DFT results

orthorhombic SnSi2Ge3 in Imm2; LDA; cell volume: 270.5 Å³; number of formula units Z: 2
monoclinic HgAg2GeSe2Te2 in C2; PET-OMAD-S (machine-learned potential); unit-cell volume (Z = 2): 456.3 Å³
rhombohedral Ga2TeSe in R3m; PET-OMAD-S+D3(BJ) (machine-learned potential); unit cell volume (hexagonal axes): 303.3 Å³; number of formula units Z: 3
orthorhombic Ga3Y2N5 in Imm2; PET-MAD-S 1.6 (machine-learned potential); unit cell volume (Z = 2): 254.6 Å³